formula & symmetry & method & result & lab value \\
\hline
TaNbC2 & P-3m1 & DFT (PBEsol) & Debye temperature derived from elastic moduli 581.4 K & - \\
chalcopyrite GaAgTe2 & - & r2SCAN+rVV10 & mass per unit volume 5.96 g/cm3; energy above the lowest-energy combination of other phases -27 meV per atom; E_coh 3.09 eV/atom & density = 6.05 g/cm³ (chalcopyrite, X-ray), cohesive energy = 2.81 eV per atom (mass spectrometry) \\
Mn2Ni4ZnAl & P4/mmm & DFT (r2SCAN) & mean atomic volume 11.9 Å³/atom & - \\
WVN2 & P-6m2 & MACE-MPA-0 (machine-learned potential) & mean atomic volume 9.3 Å³/atom & - \\